First-principles data

rock salt strontium telluride by r2SCAN with spin-orbit coupling → linear spin-splitting coefficient at the conduction band minimum (r2SCAN) 0.00 eV Å, Rashba contribution to the spin texture at the conduction band edge (r2SCAN) 0.00 %, valley splitting energy at the top of the valence band with the r2SCAN meta-GGA 0.000 meV